chalcopyrite InCuS2
functional: r2SCAN
ρ_calc: 4.75 g/cm^3
decomposition energy ΔEd (compound minus competing phases): -42 meV atom⁻¹
cohesive energy per atom: 3.69 eV per atom
lab value: density 4.8 g/cm³ (roquesite, given as specific gravity)

hafnium zirconium aluminum lanthanum oxide glass (Zr/(Hf+Zr+Al+La) = 0.16, Al/(Hf+Zr+Al+La) = 0.11, La/(Hf+Zr+Al+La) = 0.11)
functional: r²SCAN+rVV10
remark: a learned potential made the glass
volumetric mass density: 7.851 g/cm^3
E: 132.262 GPa
average cation coordination: 6.312
average nearest-neighbor bond length: 2.141 Å
energy of formation: -3.675 eV per atom

Fe3BiO6 (Pna2_1, orthorhombic)
functional: r²SCAN+U+rVV10
ρ_calc: 6.55 g/cm^3
decomposition energy ΔEd (compound minus competing phases): 50 meV atom⁻¹

GaY3O6 (Cmc2_1, orthorhombic)
functional: r2SCAN
ρ_calc: 5.42 g/cm^3
decomposition energy ΔEd (compound minus competing phases): 1 meV atom⁻¹
cohesive energy per atom: 6.67 eV per atom

HfGa2ZnS6 (C2/m, monoclinic)
functional: r²SCAN+rVV10
ρ_calc: 4.43 g/cm^3
decomposition energy ΔEd (compound minus competing phases): 27 meV atom⁻¹
cohesive energy per atom: 4.43 eV per atom

Ag3Cu2Pd2 (Cm, monoclinic)
functional: r2SCAN
ρ_calc: 10.48 g/cm^3
mean nearest-neighbour (NN) spacing: 2.720 Å
a-axis length: 8.892 Å
cell length b: 3.836 Å
cell length c: 6.225 Å
interaxial angle β in the conventional cell: 98.16 deg

In2MgSiO6 (R-3, rhombohedral)
functional: r2SCAN
ρ_calc: 6.150 g/cm^3
mean nearest-neighbour (NN) spacing: 1.885 Å
a-axis length: 5.231 Å
cell length c: 12.92 Å
average of the 3 shortest interatomic distances from the In site: 2.087 Å

SnZnLi2Te4 (I-42m, tetragonal)
functional: r2SCAN
ρ_calc: 4.712 g/cm^3
mean nearest-neighbour (NN) spacing: 2.700 Å
a-axis length: 6.187 Å
cell length c: 13.04 Å
average of the 4 shortest interatomic distances from the Li site: 2.732 Å

TiO7N2 (Cmc2_1, orthorhombic)
functional: r²SCAN+rVV10
ρ_calc: 2.60 g/cm^3
decomposition energy ΔEd (compound minus competing phases): 66 meV atom⁻¹
cohesive energy per atom: 4.57 eV per atom

Nb2TaC3 (P6_3/mmc, hexagonal), no spin
functional: r2SCAN
ρ_calc: 9.96 g/cm^3
cohesive energy per atom: 7.94 eV per atom
electronic density of states at the Fermi level N(EF): 0.251 per eV per atom

amorphous In45Sn29Ga26 oxide
functional: r²SCAN+rVV10
remark: a learned potential made the glass
volumetric mass density: 6.513 g/cm^3
E: 110.739 GPa
average cation coordination: 5.535
average nearest-neighbor bond length: 2.076 Å
energy of formation: -1.833 eV per atom

Si3O4N2H2 (I-42m, tetragonal)
functional: r2SCAN
ρ_calc: 1.81 g/cm^3
decomposition energy ΔEd (compound minus competing phases): 12 meV atom⁻¹
cohesive energy per atom: 5.60 eV per atom

Nb2VO6 (Pbcn)
functional: r²SCAN+U
ρ_calc: 5.33 g/cm^3

amorphous Ge27Ag18Te30Se25
functional: r²SCAN+rVV10
remark: a learned potential made the glass
density d: 5.85 g/cm^3

Ag2ZnSiTe4 (I-4)
functional: r²SCAN+rVV10
ρ_calc: 5.78 g/cm^3
decomposition energy ΔEd (compound minus competing phases): 0 meV atom⁻¹
cohesive energy per atom: 3.03 eV per atom

La5Sb4Te3 (I4/mmm)
functional: r²SCAN+rVV10
ρ_calc: 6.53 g/cm^3
decomposition energy ΔEd (compound minus competing phases): 166 meV atom⁻¹
cohesive energy per atom: 4.75 eV per atom
electronic density of states at the Fermi level N(EF): 0.58 per eV per atom